When Cu3FeS4 in P-43m, cubic is calculated with r²SCAN, the vibrational entropy (50 K) is 25.6 J/(mol K), the vibrational entropy (100 K) is 76.0 J/(mol K), the vibrational entropy (200 K) is 169.6 J/(mol K), the vibrational entropy (298 K) is 238.4 J/(mol K), the vibrational entropy (600 K) is 371.2 J/(mol K) and the vibrational entropy (1000 K) is 471.2 J/(mol K).
When HgSnSe in P3m1, trigonal is calculated with r²SCAN+rVV10, the vibrational entropy (50 K) is 39.0 J/(mol K), the vibrational entropy (100 K) is 80.1 J/(mol K), the vibrational entropy (200 K) is 128.7 J/(mol K), the vibrational entropy (298 K) is 158.1 J/(mol K), the vibrational entropy (600 K) is 210.0 J/(mol K) and the vibrational entropy (1000 K) is 248.1 J/(mol K).
When CuHg2InS4 in Pmn21 is calculated with r²SCAN, the vibrational entropy (50 K) is 64.0 J/(mol K), the vibrational entropy (100 K) is 132.0 J/(mol K), the vibrational entropy (200 K) is 236.0 J/(mol K), the vibrational entropy (298 K) is 308.0 J/(mol K), the vibrational entropy (600 K) is 442.4 J/(mol K) and the vibrational entropy (1000 K) is 543.2 J/(mol K).
When Ba2Si3O8 in P21 is calculated with r²SCAN, the vibrational entropy (50 K) is 27 J/(mol K), the vibrational entropy (100 K) is 81 J/(mol K), the vibrational entropy (200 K) is 178 J/(mol K), the vibrational entropy (298 K) is 256 J/(mol K), the vibrational entropy (600 K) is 436 J/(mol K) and the vibrational entropy (1000 K) is 586 J/(mol K). As measured, Ba2Si3O8 (P21/c) has a standard entropy of 258.2 J/(mol K) (298 K).